Calculated properties

According to r²SCAN, Fe2VGa in #123 has an interband ε2 at 0.5 eV of 56, an interband ε2 at 0.75 eV of 45, an interband ε2 at 1 eV of 34, an interband ε2 at 1.25 eV of 38, an interband ε2 at 1.5 eV of 37 and an interband ε2 at 2 eV of 34.